Calculated properties

When Fe10AlB3 (Fm-3m) is calculated with r2SCAN meta-GGA, the total magnetic moment is 23.43 μB/formula unit. When trigonal Cs2GaIO6 (P-3m1) is calculated with r2SCAN+rVV10, the total magnetic moment is 0.00 μB/formula unit. When Na2AuSb (Cmcm) is calculated with r2SCAN meta-GGA, the total magnetic moment is 0.00 μB/formula unit. We ran r2SCAN+rVV10 on trigonal Rb3P2Br9 (P-3m1) and found that its total magnetic moment is 0.00 μB/formula unit.